First-principles data

With r2SCAN with HSE06 band edges, we obtain for aluminum incorporated on the zinc sublattice in tetragonal Zn<sub>2</sub>SnSiP<sub>4</sub> [I-4] (2a site (0, 0, 0), most favorable growth conditions for the defect) a formation energy (charge +1, Fermi level at VBM) of -0.74 eV and a formation energy (charge 0, Fermi level at VBM) of 1.17 eV.

With DFT-r2SCAN, we obtain for the cubic LiScAuAl(110) surface [F-43m] (film thickness 4.5 Å) a surface EA of 3.44 eV.

Calculations on monoclinic NiV<sub>3</sub>(PO<sub>4</sub>)<sub>4</sub> [Pm] with r2SCAN+U shifted to the HSE06 gap yield a n (λ = 589 nm, E at 9° to c) of 0.74, a 589 nm index of refraction with vibration direction approximately normal to (100) of 1.73 and a refractive index n<sub>b</sub> at 589 nm of 1.80.

Calculations on rhombohedral HgZrSe<sub>2</sub> [R-3m] with DFT-HSE06 yield a calculated lowest direct bandgap of 0.57 eV, a calculated band gap including spin-orbit coupling of 0.56 eV and a calculated spin-orbit-corrected direct band-gap energy of 0.56 eV.

Calculations on tetragonal ZnGa<sub>5</sub>Sn [P4/mmm] with DFT-r2SCAN yield a N(E<sub>F</sub>) of 0.36 per eV per atom.

Calculations on SnTaO3 [C2] with DFT-r2SCAN yield a Sn 5s electron count per atom (filled states) of 1.5, a mean energy of the filled tin 5s states measured from the Fermi level of -6.18 eV, a Sn 5p electron count per atom (filled states) of 1.8, a mean energy of the filled tin 5p states measured from the Fermi level of -2.49 eV, a Ta 5d electron count per atom (filled states) of 2.3 and a mean energy of the filled tantalum 5d states measured from the Fermi level of -5.68 eV.

With BEEF-vdW, we obtain for cubic YNbO<sub>4</sub> (yttrium orthoniobate) [F-43m] a formation energy from the elements of -3.07 eV atom⁻¹.

Calculations on interstitial hydrogen in monoclinic SiSeS [C2/m] (at the chemical potential limit most favorable to the defect) with r2SCAN+rVV10 with HSE06 band edges yield an energy of defect formation with the Fermi level at the gap centre of 1.98 eV.

With DFT-r2SCAN, we obtain for tetragonal CuHg<sub>2</sub>BS<sub>4</sub> [I-4] a bulk modulus B<sub>0</sub> of 81 GPa.

Calculations on ilmenite-type NiMnO<sub>3</sub> with r2SCAN+U yield a N<sub>V</sub> (300 K) of 4.8e+20 cm^-3, a valence-band separation E<sub>v1</sub> − E<sub>v2</sub> within the VBM spin channel of 0.00 eV and an energy separation between the spin-up and spin-down valence-band maxima of 0.08 eV.

With DFT-r2SCAN, we obtain for monoclinic Ca<sub>2</sub>In<sub>3</sub>Si<sub>2</sub> [C2/m] an elastic stiffness constant C<sub>44</sub> of 42.4 GPa, an elastic stiffness constant C<sub>55</sub> of 23.8 GPa, an elastic stiffness constant C<sub>66</sub> of 28.5 GPa, an elastic stiffness constant C<sub>15</sub> of 3.6 GPa, an elastic stiffness constant C<sub>25</sub> of -8.6 GPa and an elastic stiffness constant C<sub>35</sub> of 14.6 GPa.

With DFT-r2SCAN, we obtain for a neutral germanium vacancy defect (site 4 of 4) in monoclinic SnGe<sub>4</sub>Se<sub>4</sub>Te [Cm] (30-atom cell, chemical potentials of the pure elements) (remark: doubtful: it includes the strain energy of another functional's geometry) a formation enthalpy of -0.22 eV.

Calculations on monoclinic La<sub>4</sub>IrAsTe<sub>2</sub> [P2/m] with r2SCAN+rVV10 yield a mean energy of the filled tellurium 5p states measured from the Fermi level of -3.30 eV.

With r2SCAN+rVV10, we obtain for BiAlSe2 [C2/c] an elastic stiffness constant C<sub>44</sub> of 33.3 GPa, an elastic stiffness constant C<sub>55</sub> of 8.9 GPa, an elastic stiffness constant C<sub>66</sub> of 6.5 GPa, an elastic stiffness constant C<sub>15</sub> of 21.5 GPa, an elastic stiffness constant C<sub>25</sub> of -6.5 GPa and an elastic stiffness constant C<sub>35</sub> of -6.0 GPa.

With DFT-r2SCAN, we obtain for CaZn3S4 [Pmn21] a density ρ of 3.67 g/cm^3, an E<sub>compound</sub> − E<sub>competing</sub> phases of 39 meV per atom and an energy of cohesion of 3.60 eV atom⁻¹.

Calculations on trigonal CsSnSb [P3m1] with DFT-PBEsol yield a lowest zone-center optical phonon frequency (negative if imaginary) of 56.05 1/cm.